Computed values

Within HSE06, a (02$\bar{2}$1) slab of Sr$_3$CaIrO$_6$ (strontium calcium iridium oxide) (space group No. 167) (O-terminated, with SrCaO (out of SrCaO$_2$) and O beneath, from the bulk band edges) is found to have a surface electron affinity of 2.27 eV. Within HSE06, CaScO$_4$B(010) (space group No. 62) (terminated by a half-occupied layer of CaScO$_4$B, with CaScO$_4$B beneath, from the bulk band edges) is found to have a surface electron affinity of -0.01 eV. Within HSEsol, a nanosheet of InTe (indium telluride) (space group No. 166) (2-layer stack) is found to have a surface electron affinity of 3.97 eV. HgAgSI(010) (space group No. 19) (11.3 Å thick film) was studied in TASK, where its surface electron affinity equals 3.34 eV.